According to PET-OMat-S (machine-learned potential), ordered Hg0.25Zn0.75Se0.5Te0.5 (Pm) has a volume of the unit cell of 226.4 Å³, a number of atoms in the cell of 8 and a volume per atom of 28.29 Å³.

According to r2SCAN, Pa5S6 (C2/m) has a volume of the unit cell (Z = 2) of 489.9 Å³.

At the PET-OMAD-S (machine-learned potential) level, Hf2NbC2N (P3m1) shows a volume of the unit cell of 69.45 Å³ and a number of atoms in the cell of 6.

According to r2SCAN, CuAu7 (I4/mmm) has a volume of the unit cell of 269.8 Å³ and a number of formula units Z of 2.

According to PBE+U, ScCu2InO4 (P-3m1) has a volume of the unit cell (Z = 1) of 109.2 Å³.

At the PBEsol level, CsRbSn2O3 (C2) shows a volume of the unit cell of 676.4 Å³ and a number of formula units Z of 4.

At the rev-vdW-DF2 level, WMoS2Te2 (P3m1) shows a volume of the unit cell of 128.9 Å³ and a number of formula units Z of 1.

At the PBEsol level, VCr4Al (P4/mmm) shows a volume of the unit cell (Z = 1) of 72.20 Å³.